Simulation summary

Mg2Ir3PdSi4 (space group No. 115) by r2SCAN => modulus of elasticity in shear 49.3 GPa, Young's modulus E 135 GPa, Poisson's ratio ν 0.37, D_calc 8.90 g/cm3, B 168 GPa, A^U 0.60
GdVF6 (space group Fm-3m) by r2SCAN+U => modulus of elasticity in shear 36 GPa, Young's modulus E 94 GPa
SrCa4Al5Sn (space group No. 187) by r2SCAN => modulus of elasticity in shear 25.5 GPa, Young's modulus E 64.0 GPa, Poisson's ratio ν 0.25, D_calc 2.89 g/cm3, B 43.3 GPa, A^U 0.12
Mn5Fe2 (space group No. 15) by r2SCAN => modulus of elasticity in shear 40 GPa, Young's modulus E 106 GPa